Within r²SCAN+rVV10, Sn<sub>5</sub>MnSe<sub>6</sub> (C2/m) is found to have a per-atom electron population of the occupied Mn(3d) states of 5.3, a band center ε_3d − E<sub>VBM</sub> of occupied Mn states of -3.66 eV, a per-atom electron population of the occupied Sn(5s) states of 1.9, a band center ε_5s − E<sub>VBM</sub> of occupied Sn states of -6.24 eV, a per-atom electron population of the occupied Sn(5p) states of 1.7 and a per-atom electron population of the occupied Se(4p) states of 4.6.